[revPBE] orthorhombic NiLuC2 (Amm2): E_form = -0.27 eV atom⁻¹
[PET-OMat-S (machine-learned potential)] orthorhombic ordered LaCoSi1.5Ge1.5 (Pmm2), 1 + 1 superlattice: E_form = -0.63 eV atom⁻¹
[GGA-PBEsol] Ti3TaN (Pm-3m): E_form = -0.80 eV atom⁻¹
[r2SCAN+D3(BJ)] monoclinic ordered Sn0.125Ge0.875AsSe (P2): E_form = -0.20 eV atom⁻¹